{"formula": "AlMoO2(OH)2", "sg": "P21, #4", "xc": "r2SCAN+U, with HSE06's ε∞", "max. Gamma-point phonon frequency (incl. LO/TO splitting) [cm-1]": 2895}
{"formula": "Na5Mn2AlF12", "sg": "P-1", "xc": "r2SCAN+U, with HSE06's ε∞", "max. Gamma-point phonon frequency (incl. LO/TO splitting) [cm-1]": 686, "polar coupling factor 1/ε(∞) − 1/ε(0)": 0.411}